DFT results

Compound	Space group	Case	Theory	Result
Nb8Ni2PdSb4	I-42m	-	r2SCAN	⟨ε2^inter⟩ (800–2500 nm) 44
zinc-blende indium monophosphide	F-43m	Cd_In-O_P complex	r2SCAN	pairing energy (Cd_In′ + O_P• → (Cd_In-O_P)×, isolated defects minus complex) 0.69 eV